K3Mn2I8 in R-3m, #166 / r²SCAN+U+rVV10 / K 3p PDOS per atom integrated over occupied states: 6.0 / potassium 3p band centre (filled states only, Fermi level at zero): -13.45 eV / Mn 3d PDOS per atom integrated over occupied states: 5.3 / manganese 3d band centre (filled states only, Fermi level at zero): -3.71 eV / I 5p PDOS per atom integrated over occupied states: 5.6 / iodine 5p band centre (filled states only, Fermi level at zero): -1.49 eV
Ta6FeSn2 in P-62m, #189 / DFT-r2SCAN / Sn 5p PDOS per atom integrated over occupied states: 3.0 / tin 5p band centre (filled states only, Fermi level at zero): -3.82 eV
W3RuIr2 in P4/mmm, #123 / DFT-r2SCAN / W 5d PDOS per atom integrated over occupied states: 4.9 / tungsten 5d band centre (filled states only, Fermi level at zero): -3.10 eV / Ru 4d PDOS per atom integrated over occupied states: 7.2 / ruthenium 4d band centre (filled states only, Fermi level at zero): -2.78 eV / Ir 5d PDOS per atom integrated over occupied states: 7.8 / iridium 5d band centre (filled states only, Fermi level at zero): -3.67 eV
Au5As in Amm2, #38 / DFT-r2SCAN / Au 5d PDOS per atom integrated over occupied states: 9.7 / gold 5d band centre (filled states only, Fermi level at zero): -4.34 eV / As 4s PDOS per atom integrated over occupied states: 1.9 / arsenic 4s band centre (filled states only, Fermi level at zero): -10.79 eV / As 4p PDOS per atom integrated over occupied states: 3.4 / arsenic 4p band centre (filled states only, Fermi level at zero): -4.19 eV